First-principles data

P42/nmc ZrO2(100) on P-4m2 AlInAs2(100) [zincblende (110)] | r²SCAN+rVV10 | W_sep: 1.20 J/m^2 | minimum atom–atom distance between film and substrate: 1.72 angstrom | interface dipole barrier: -2.50 eV
MoP(0001)/Pa(110) interface | r²SCAN+rVV10 | W_sep: 4.93 J/m^2 | minimum atom–atom distance between film and substrate: 2.84 angstrom | interfacial contact potential: 0.585 eV
BiGaO3(001)/Sb2S3(100) interface | r²SCAN+rVV10 | W_sep: 0.31 J/m^2 | minimum atom–atom distance between film and substrate: 2.27 angstrom | interface dipole barrier: -0.22 eV
I-42d AgInSe2(103) on I-42d AgAlTe2(103), fit 3 | r²SCAN+rVV10 | W_sep: 1.24 J/m^2 | d_min across the interface: 2.40 angstrom | interface dipole potential step: -0.28 eV
InTe(100)/Cu(111) interface, fit 3 | r²SCAN+rVV10 | W_sep: 1.65 J/m^2 | minimum atom–atom distance between film and substrate: 2.65 angstrom | interfacial contact potential: -0.492 eV
P63/mmc Ti2GaN(0001) on Cmcm CaPtO3(110) | r²SCAN+rVV10 (remark: this method failed a lab check: work of separation) | W_sep: 6.35 J/m^2
MgAs4(103)/ZnGeAs2(100) interface | r²SCAN+rVV10 | W_sep: 0.82 J/m^2 | minimum atom–atom distance between film and substrate: 2.38 angstrom | interface dipole barrier: -0.02 eV
Mg(0001)/V3B4(112) interface | r²SCAN+rVV10 | W_sep: 2.45 J/m^2 | minimum atom–atom distance between film and substrate: 2.27 angstrom | interfacial contact potential: -0.91 eV